Task: estimate the GGA-PBEsol result for OsPdAs (F-43m).
Answer: density of states within about 0.2 eV of the Fermi level 0.415 states/eV per atom and mean Fermi velocity 7.464 10⁵ m/s

Q: What does r²SCAN give for AgZr2Sc2 (110) (I4/mmm) (t_film = 9.0 Å)?
A: The density of states within about 0.2 eV of the Fermi level is 1.343 states/eV per atom.

Q: What does r²SCAN give for ScNi2Ge2 (I4/mmm)?
A: The density of states within about 0.2 eV of the Fermi level is 0.739 states/eV per atom, the Drude plasma energy (mean over directions) is 4.800 eV, the Drude plasma energy (in the basal plane) is 4.168 eV, the Drude plasma energy (along c) is 5.864 eV, the resistivity times mean free path, ρλ (mean over directions) is 9.563 10⁻¹⁶ Ω m² and the resistivity times mean free path, ρλ (in the basal plane) is 11.78 10⁻¹⁶ Ω m².

Task: estimate the DFT-LDA result for HfGe (Cmcm).
Answer: density of states within about 0.2 eV of the Fermi level 0.348 states/eV per atom

Q: What does r²SCAN-L give for VMo4 (R-3m)?
A: The density of states within about 0.2 eV of the Fermi level is 0.535 states/eV per atom.

Task: estimate the r²SCAN result for PdMgSrGe2 (I-4m2) (shear strain of +3% between the [100] and [001] directions).
Answer: density of states within about 0.2 eV of the Fermi level 0.309 states/eV per atom, energy relative to the unstrained cell 3.039 meV/atom and shear stress 1.541 GPa

Task: estimate the HSE result for In2CoSc3 (P4/mmm).
Answer: density of states within about 0.2 eV of the Fermi level 0.269 states/eV per atom, spin polarisation near the Fermi level 7.45 % and largest spin moment on one atom 1.807 μB

Q: What does optB88-vdW give for Al2Cu2ZrY (P-6m2)?
A: The density of states within about 0.2 eV of the Fermi level is 0.812 states/eV per atom.

Q: What does DFT-LDA give for ordered Sn0.5Si2Ge0.5C2 (Cm)?
A: The density of states within about 0.2 eV of the Fermi level is 0.087 states/eV per atom.

Q: What does rev-vdW-DF2 give for CrB-type nickel monoboride?
A: The density of states within about 0.2 eV of the Fermi level is 0.295 states/eV per atom and the mean Fermi velocity is 4.649 10⁵ m/s.

Q: What does r²SCAN give for Ti3InB (Pm-3m)?
A: The density of states within about 0.2 eV of the Fermi level is 0.657 states/eV per atom, the Drude plasma energy (mean over directions) is 3.129 eV and the resistivity times mean free path, ρλ (mean over directions) is 15.18 10⁻¹⁶ Ω m².

Q: What does BEEF-vdW give for Cu2Ir3Ho (P6/mmm) (using the HoCo3Cu2 cell parameters)?
A: The density of states within about 0.2 eV of the Fermi level is 1.594 states/eV per atom, the spin polarisation near the Fermi level is -41.27 % and the largest spin moment on one atom is 3.580 μB.

Q: What does GGA-PBEsol give for ordered TaW0.5Mo0.5N2 (P3m1)?
A: The density of states within about 0.2 eV of the Fermi level is 0.299 states/eV per atom.

Task: estimate the AM05 result for HfMgTe2 (P6_3/mmc).
Answer: density of states within about 0.2 eV of the Fermi level 0.074 states/eV per atom

Task: estimate the r²SCAN result for the (001) surface of Ni8ZnSi2 (Immm) (10.6 Å film).
Answer: density of states within about 0.2 eV of the Fermi level 1.001 states/eV per atom

Task: estimate the HSE result for NiW3Al2 (C2) (at a pressure of 8 GPa).
Answer: density of states within about 0.2 eV of the Fermi level 0.454 states/eV per atom

Task: estimate the GGA-PBEsol result for θ-tantalum nitride (P-6m2).
Answer: density of states within about 0.2 eV of the Fermi level 0.034 states/eV per atom

Task: estimate the HSE result for GaNb3 (Pmmn).
Answer: density of states within about 0.2 eV of the Fermi level 0.547 states/eV per atom

Task: estimate the GGA-PBEsol result for GaRh2Zn (Fm-3m).
Answer: density of states within about 0.2 eV of the Fermi level 0.277 states/eV per atom and mean Fermi velocity 7.650 10⁵ m/s

Q: What does r²SCAN give for MgPb4Se4Te (Imm2) (using the Hg4MgSe4Te cell parameters)?
A: The density of states within about 0.2 eV of the Fermi level is 0.072 states/eV per atom.

Q: What does rev-vdW-DF2 give for a sheet of 2H-VS2 (P63/mmc) (3 layers)?
A: The density of states within about 0.2 eV of the Fermi level is 0.505 states/eV per atom, the spin polarisation near the Fermi level is -29.44 % and the largest spin moment on one atom is 0.757 μB.

Q: What does GGA-PBEsol give for Ga3NiZr2 (R-3m)?
A: The density of states within about 0.2 eV of the Fermi level is 0.921 states/eV per atom.

Q: What does DFT-LDA give for CoLiRbSe2 (I-4m2) (remark: not the ground state)?
A: The density of states within about 0.2 eV of the Fermi level is 0.736 states/eV per atom, the spin polarisation near the Fermi level is -41.35 % and the largest spin moment on one atom is 1.836 μB.

Task: estimate the HSE result for Cu3AgPt (R3m) (using the NiAgCu3 cell parameters).
Answer: density of states within about 0.2 eV of the Fermi level 0.260 states/eV per atom